formula; symmetry; method; remark; result
tetragonal lead titanate; -; HSE06; -; "unit cell volume 67.95 Å³; number of formula units Z 1"
TiNiKF₇; Cmcm, no. 63; PBE+U; -; "unit cell volume (Z = 4) 538.8 Å³; volume per atom 13.47 Å³"
Ga₄Al₂SbPAs₄; Cm, no. 8; MACE-MPA-0 (machine-learned potential); -; "unit cell volume 575.4 Å³; number of atoms in the cell 24"
W₄Nb₄Zr₂TaHf; Pmm2, no. 25; MACE-MPA-0 (machine-learned potential); -; unit cell volume (Z = 1) 228.3 Å³
C₂₄H₂₀N₆O₂; P-1, no. 2; r2SCAN+rVV10; -; "unit cell volume 468.0 Å³; number of formula units Z 1"
CdMn₄Li₂P₄; P-4m2, no. 115; r2SCAN; -; "unit cell volume 198.7 Å³; number of formula units Z 1"
SnIn₂ZnN₄; I-4, no. 82; LDA; -; "unit cell volume 225.9 Å³; number of formula units Z 2"
ordered AlAs₀.₆Sb₀.₄; C2, no. 5; MACE-MPA-0 (machine-learned potential); -; "unit cell volume (20 atoms) 512.5 Å³; volume per atom 25.63 Å³"
SnMgBaS₄; I-4, no. 82; r2SCAN; -; "unit cell volume (Z = 2) 395.2 Å³; volume per atom 28.23 Å³"
Fe2CoNi; P4/mmm; PET-OMat-S (machine-learned potential); -; "unit cell volume 45.79 Å³; number of formula units Z 1; volume per atom 11.45 Å³"
YCa₄O₄N; I4/m, no. 87; r2SCAN; -; unit cell volume (20 atoms) 281.0 Å³
Ta₂Sc₄N₇; I4/mmm, no. 139; r2SCAN+rVV10; -; "unit cell volume 296.4 Å³; number of atoms in the cell 26"
CrAuO₂; R-3m, no. 166; r2SCAN+U; -; unit cell volume (hexagonal axes, Z = 3) 144.7 Å³
Ni₃Co₂; C2/m, no. 12; r2SCAN; -; "unit cell volume 215.6 Å³; number of formula units Z 4"
AgCsO₂; C2/c, no. 15; r2SCAN+D3(BJ); -; unit cell volume (Z = 4) 384.7 Å³
GaIn₂As₃; P3m1, no. 156; PBE; -; "unit cell volume 166.3 Å³; number of atoms in the cell 6"
K5Bi4SbS10; R-3m; r2SCAN+rVV10; -; "unit cell volume (hexagonal axes) 1594 Å³; number of atoms in the cell 60"
Ba2AmZrO6; P4/mmm; r2SCAN; -; unit cell volume (10 atoms) 159.3 Å³
KB₂PO₆; P2₁, no. 4; r2SCAN; -; unit cell volume (20 atoms) 213.6 Å³
MgCu₂Si₂O₆; R-3, no. 148; PBE; -; "unit cell volume (hexagonal axes) 403.8 Å³; number of formula units Z 3"
CrNb₅; Cmmm, no. 65; HSEsol; -; unit cell volume (12 atoms) 197.2 Å³
TcCaF₆; P312, no. 149; PET-MAD-S 1.6 (machine-learned potential); -; unit cell volume (Z = 1) 116.5 Å³
ThCuLiSe₃; Cmcm, no. 63; HSE06; -; "unit cell volume 578.2 Å³; number of formula units Z 4"
TaV2C; P-3m1; r2SCAN; -; "unit cell volume (4 atoms) 51.24 Å³; volume per atom 12.81 Å³"
C₄F₄S₃; P-1, no. 2; HSE06+D3(BJ); doubtful: the cell isn't fully relaxed; unit cell volume (22 atoms) 362.7 Å³
TaHf₃O; Pm-3m, no. 221; r2SCAN; -; "unit cell volume 87.27 Å³; number of formula units Z 1; volume per atom 17.45 Å³"
AlIn₂P₃; P3m1, no. 156; MACE-MPA-0 (machine-learned potential); -; "unit cell volume 294.6 Å³; number of formula units Z 2"
GaAlS₃; Pmm2, no. 25; PET-OMAD-S (machine-learned potential); -; "unit cell volume (Z = 2) 212.7 Å³; volume per atom 21.27 Å³"
Pt₉Rh₂Co; P4/mmm, no. 123; r2SCAN; -; "unit cell volume 177.4 Å³; number of formula units Z 1; volume per atom 14.78 Å³"
LiSAF (LiSAF); -; r2SCAN+rVV10; -; unit cell volume (18 atoms) 225.0 Å³
PdW₃; Pm-3n, no. 223; PET-OMat-S (machine-learned potential); -; "unit cell volume 127.5 Å³; number of formula units Z 2; volume per atom 15.94 Å³"
karrooite (magnesium dititanate); -; rigid-ion Morse (force field); -; "unit cell volume 372.8 Å³; number of atoms in the cell 32; volume per atom 11.65 Å³"